We ran r²SCAN on the tin vanadium oxide SnV₄O₁₂ (space group C2, monoclinic) and found that its elastic constant (C11) is 85.4 GPa, its elastic constant (C12) is 40.8 GPa, its elastic constant (C13) is 21.8 GPa, its elastic constant (C22) is 60.2 GPa, its elastic constant (C23) is 23.0 GPa and its elastic constant (C33) is 92.6 GPa.

We ran r2SCAN+rVV10 on C₄H₁₄F₆N₂O₆P₂U₂ (space group P2₁/c, monoclinic) and found that its elastic constant (C46) is -8.3 GPa.

We ran r²SCAN on a disordered solid solution of (La₀.₇₅Dy₀.₂₅)₂O₃ (space group Ia3̄, cubic) and found that its formation energy is -3.72 eV per atom.

We ran r2SCAN+rVV10 on the bismuth indium telluride Bi₄InTe₇ (space group P3̄m1, trigonal) and found that its calculated band gap is 0.00 eV.